Calculated properties

[r²SCAN with HSE06 band edges] mercury zinc sulfide (HgZn2S3) (space group Fdd2, #43), point defect Zn_Hg, in the growth that favours it most: formation energy with Fermi level in mid gap = -0.05 eV
[r²SCAN, against HSE06's band edges] LuTaO4 (space group P2/c), interstitial Ta: defect's donor level, below the conduction-band bottom = 1.36 eV, defect's acceptor level, above the valence-band top = 4.69 eV, defect's deepest level, from the nearer band edge = 2.74 eV